formula; symmetry; theory; result
CsV2Cl6; C2/m, no. 12; r²SCAN+U+rVV10; "formation energy relative to the convex hull 44 meV per atom; Fermi-level density of states 0.32 per eV per atom; γ_bare 6.84 mJ/(mol K²); mass density 2.78 g/cm3"
Au2Zn; I4/mmm, no. 139; r2SCAN; "formation energy relative to the convex hull 7 meV per atom; cohesive energy Ec 2.94 eV per atom; Fermi-level density of states 0.25 per eV per atom; γ_bare 1.74 mJ/(mol K²); mass density 15.64 g/cm3; heat of formation with spin-orbit effects included -0.172 eV per atom"
Sr2PtInO6; P2_1/c, no. 14; r2SCAN; "formation energy relative to the convex hull 8 meV per atom; cohesive energy Ec 4.83 eV per atom; Fermi-level density of states 0.50 per eV per atom; γ_bare 11.8 mJ/(mol K²); mass density 7.33 g/cm3; heat of formation with spin-orbit effects included -1.977 eV per atom"
Au9InSn2; P-1, no. 2; r2SCAN; "formation energy relative to the convex hull 48 meV per atom; cohesive energy Ec 3.35 eV per atom; Fermi-level density of states 0.29 per eV per atom; γ_bare 8.3 mJ/(mol K²); mass density 14.92 g/cm3; heat of formation with spin-orbit effects included -0.041 eV per atom"
NiRuZnAl; Pmmm, no. 47; r2SCAN; "formation energy relative to the convex hull 48 meV per atom; cohesive energy Ec 4.45 eV per atom; Fermi-level density of states 0.42 per eV per atom; γ_bare 4.00 mJ/(mol K²); mass density 8.35 g/cm3"
ScMg14Zr; P4/mmm, no. 123; r2SCAN; "formation energy relative to the convex hull 31 meV per atom; cohesive energy Ec 2.09 eV per atom; Fermi-level density of states 0.54 per eV per atom; γ_bare 20.5 mJ/(mol K²); mass density 2.21 g/cm3"
Ca3Mn2AmO8; P4mm, no. 99; r²SCAN+U; "formation energy relative to the convex hull 52 meV per atom; Fermi-level density of states 0.15 per eV per atom; γ_bare 4.9 mJ/(mol K²); mass density 5.89 g/cm3; heat of formation with spin-orbit effects included -2.815 eV per atom"
Tb5Ni2In4; Pbam, no. 55; r2SCAN; "formation energy relative to the convex hull 3 meV per atom; Fermi-level density of states 0.65 per eV per atom; γ_bare 16.8 mJ/(mol K²); mass density 8.87 g/cm3"
La3Ga2Si; Pnma, no. 62; r2SCAN; "formation energy relative to the convex hull 80 meV per atom; cohesive energy Ec 4.36 eV per atom; Fermi-level density of states 0.58 per eV per atom; γ_bare 8.28 mJ/(mol K²); mass density 5.78 g/cm3"
La2Os2Ge2C; C2/m, no. 12; r2SCAN; "formation energy relative to the convex hull 0.0 meV per atom; cohesive energy Ec 6.29 eV per atom; Fermi-level density of states 0.49 per eV per atom; γ_bare 7.98 mJ/(mol K²); mass density 9.78 g/cm3; heat of formation with spin-orbit effects included -0.648 eV per atom"
CaPd3; R-3m, no. 166; r2SCAN; "formation energy relative to the convex hull 0.0 meV per atom; cohesive energy Ec 4.17 eV per atom; Fermi-level density of states 0.74 per eV per atom; γ_bare 7.00 mJ/(mol K²); mass density 8.16 g/cm3"
Sr5Au2Ge2; Cmce, no. 64; r2SCAN; "formation energy relative to the convex hull 59 meV per atom; cohesive energy Ec 3.30 eV per atom; Fermi-level density of states 0.64 per eV per atom; γ_bare 13.68 mJ/(mol K²); mass density 5.79 g/cm3; heat of formation with spin-orbit effects included -0.682 eV per atom"
ScHf4Zr3; Pmm2, no. 25; r2SCAN; "formation energy relative to the convex hull 40 meV per atom; cohesive energy Ec 5.80 eV per atom; Fermi-level density of states 0.84 per eV per atom; γ_bare 15.84 mJ/(mol K²); mass density 9.47 g/cm3; heat of formation with spin-orbit effects included 0.018 eV per atom"
Li6AuCd5; Immm, no. 71; r2SCAN; "formation energy relative to the convex hull 24 meV per atom; cohesive energy Ec 1.81 eV per atom; Fermi-level density of states 0.29 per eV per atom; γ_bare 8.3 mJ/(mol K²); mass density 6.45 g/cm3; heat of formation with spin-orbit effects included -0.295 eV per atom"
CaNi4Cu; P-6m2; r2SCAN; "formation energy relative to the convex hull 0.0 meV per atom; cohesive energy Ec 4.19 eV per atom; Fermi-level density of states 0.67 per eV per atom; γ_bare 9.48 mJ/(mol K²); mass density 6.90 g/cm3"
Ba3Pt4Zn2In2; P-3m1, no. 164; r2SCAN; "formation energy relative to the convex hull 74 meV per atom; cohesive energy Ec 4.04 eV per atom; Fermi-level density of states 0.35 per eV per atom; γ_bare 9.1 mJ/(mol K²); mass density 8.85 g/cm3; heat of formation with spin-orbit effects included -0.672 eV per atom"
Sc5Rh2; Ibam; r2SCAN; "formation energy relative to the convex hull 47 meV per atom; cohesive energy Ec 5.02 eV per atom; Fermi-level density of states 1.07 per eV per atom; γ_bare 17.71 mJ/(mol K²); mass density 5.07 g/cm3"
IrPd8; I4/mmm; r2SCAN; "formation energy relative to the convex hull 63 meV per atom; cohesive energy Ec 4.37 eV per atom; Fermi-level density of states 1.24 per eV per atom; γ_bare 26.28 mJ/(mol K²); mass density 12.91 g/cm3; heat of formation with spin-orbit effects included 0.054 eV per atom"
FeCoNi; I4mm, no. 107; r2SCAN; "formation energy relative to the convex hull 120 meV per atom; cohesive energy Ec 4.72 eV per atom; Fermi-level density of states 0.58 per eV per atom; γ_bare 4.11 mJ/(mol K²); mass density 8.66 g/cm3"
Sc6HfAl; P4/mmm, no. 123; r2SCAN; "formation energy relative to the convex hull 112 meV per atom; cohesive energy Ec 4.30 eV per atom; Fermi-level density of states 1.01 per eV per atom; γ_bare 19.12 mJ/(mol K²); mass density 4.26 g/cm3; heat of formation with spin-orbit effects included -0.040 eV per atom"
VMn5Co6; Cmmm, no. 65; r2SCAN; "formation energy relative to the convex hull 3 meV per atom; cohesive energy Ec 4.29 eV per atom; Fermi-level density of states 0.44 per eV per atom; γ_bare 12.5 mJ/(mol K²); mass density 8.03 g/cm3"
Mg6PdPt2; P-3m1; r2SCAN; "formation energy relative to the convex hull 59 meV per atom; cohesive energy Ec 3.48 eV per atom; Fermi-level density of states 0.34 per eV per atom; γ_bare 7.20 mJ/(mol K²); mass density 6.92 g/cm3; heat of formation with spin-orbit effects included -0.605 eV per atom"
Mn4B3; Pnma, no. 62; r2SCAN; "formation energy relative to the convex hull 78 meV per atom; cohesive energy Ec 4.82 eV per atom; Fermi-level density of states 0.42 per eV per atom; γ_bare 7.00 mJ/(mol K²); mass density 6.70 g/cm3"
La3RhAg2; Cmmm; r2SCAN; "formation energy relative to the convex hull 47 meV per atom; cohesive energy Ec 4.25 eV per atom; Fermi-level density of states 0.86 per eV per atom; γ_bare 12.18 mJ/(mol K²); mass density 7.88 g/cm3"